crystal; space group; system; functional; result
cristobalite-like boron phosphate; -; at 600 K; DFT-r2SCAN; "heat-carrier mean free path (median) 17 nm; median heat-carrier speed 5.3 km s⁻¹; κ-weighted median phonon relaxation time 3.2 ps"
calcium metagermanate wollastonite; P-1, no. 2; O_i; DFT-HSE06; "ε(2+/+) − Ev 1.24 eV; Ec − ε(2+/+) 4.25 eV; ε(+/0) − Ev 1.76 eV; Ec − ε(+/0) 3.74 eV; ε(0/2-) − Ev 2.86 eV; Ec − ε(0/2-) 2.63 eV"